Computed values

Q: What does optPBE-vdW give for rhombohedral HfNbP2 (space group R3m)?
A: The unit cell volume (hexagonal axes) is 208.0 Å³ and the number of formula units Z is 3.